Computed values

Compound & Space group & Method & Intraband plasma frequency [eV] & Root-mean-square Fermi velocity [×10⁵ m/s] & Product of resistivity and mean free path [×10⁻¹⁶ Ω m²] & Minimum plasma frequency [eV] & ħω_p (max) [eV] & Resistivity–mean free path product along the best axis [×10⁻¹⁶ Ω m²] \\
\hline
Sr₂Ca₃As₃ & P6₃/mcm & r2SCAN+rVV10 & 0.84 & 2.90 & 210 & 0.57 & 1.21 & 109 \\